Simulation summary

CaHgO2 (R-3m) by r2SCAN -> unit cell volume (hexagonal axes, 12 atoms) 207.0 Å³, volume per atom 17.25 Å³
KAlTe2 (I4/mcm) by PBEsol+D3(BJ) -> volume of the unit cell (16 atoms) 460.1 Å³
GaAl₂NP₂ (Cm, monoclinic) by PET-MAD-S 1.6 (machine-learned potential) -> unit cell volume (12 atoms) 198.6 Å³
CaPt₂Si₂ (I4/mmm, tetragonal) by r2SCAN -> cell volume V (10 atoms) 179.7 Å³
triniobium aluminide (Nb₃Al) (P4/mmm, tetragonal) by r2SCAN -> unit cell volume 69.84 Å³, number of formula units Z 1
Ta₃Ag (P2/m, monoclinic) by PBEsol -> unit cell volume 69.59 Å³, number of atoms in the cell 4, volume per atom 17.40 Å³
Cd₂ZnSTe₂ (Cm, monoclinic) by r2SCAN -> cell volume (12 atoms) 352.8 Å³
Rb₂AuLiSe₂ (C2/m, monoclinic) by PET-OMAD-S (machine-learned potential) -> unit cell volume 408.6 Å³, number of formula units Z 2